Computed values

* CaZrV₂O₈ [No. 119]: Boltzmann equation in the hybrid HSE06 off-diagonal fraction κOD/κL at 300 K from phonon Boltzmann transport at the HSE06 level 11.62 %, max-to-min anisotropy ratio of the phonon thermal conductivity at 300 K from HSE06 BTE calculations 1.39, smallest principal value of the HSE06 BTE lattice thermal conductivity tensor at 300 K 4.65 W m-1 K-1, average frequency-normalised phonon broadening at 300 K at the HSE06 level 2.7 %, average lattice thermal conductivity at 300 K from the Boltzmann transport equation (HSE06) 5.25 W m-1 K-1